Q: What does HSE06 give for ordered Cd0.4Zn0.6O [R3m, no. 160]?
A: The volume is 13.6 A^3/atom.

Q: What does r²SCAN give for ErCu4Al8 [I4/mmm]?
A: The volume is 14.9 A^3/atom.

Q: What does SCAN+rVV10 give for AgH4NS4W [I-4, no. 82]?
A: The volume is 16.5 A^3/atom.

Q: What does r²SCAN give for LaZrCu [Cmcm]?
A: The volume is 23.7 A^3/atom.

Q: What does GGA-PBEsol give for Co3GeSr2 [R-3m, no. 166]?
A: The volume is 16.9 A^3/atom.

Task: estimate the PET-MAD-S 1.6 (machine-learned potential) result for Al4NP2Sb [Pmm2, no. 25].
Answer: volume 19.2 A^3/atom

Q: What does r²SCAN give for Nb3Al2 [P4/mbm]?
A: The volume is 17.1 A^3/atom.

Task: estimate the r²SCAN result for FeP4Si4 [P1, no. 1].
Answer: volume 15.9 A^3/atom

Q: What does TM give for MoV4 [R-3m, no. 166]?
A: The volume is 13.7 A^3/atom.

Q: What does MACE-MPA-0 (machine-learned potential) give for MnRh2Ta [P4/mmm, no. 123]?
A: The volume is 14.8 A^3/atom.

Q: What does GGA-PBEsol give for As2Se2TiZr [Imm2, no. 44]?
A: The volume is 18.7 A^3/atom.

Task: estimate the r²SCAN result for CaCuGe2 [Cmcm, no. 63].
Answer: volume 19.1 A^3/atom

Task: estimate the r²SCAN result for Ag2Bi3NaS6 [C2/m, no. 12].
Answer: volume 22.8 A^3/atom

Task: estimate the MACE-MPA-0 (machine-learned potential) result for Fe5Ni2Rh [I4/mmm, no. 139].
Answer: volume 12.1 A^3/atom

Task: estimate the r²SCAN result for RbRh(PO4)2 [C2/m].
Answer: volume 14.3 A^3/atom

Task: estimate the r²SCAN+U+rVV10 result for Fe2O9Sb2Sc2 [Pbam, no. 55].
Answer: volume 14.2 A^3/atom